DFT results

CsAgHBr$_{3}$ (C2/m, monoclinic); r2SCAN+rVV10; unit cell volume 747.8 Å³; number of atoms in the cell 24; volume per atom 31.16 Å³
Ba4O3Cl2 (P-3m1); DFT (r2SCAN); unit cell volume (Z = 2) 496.6 Å³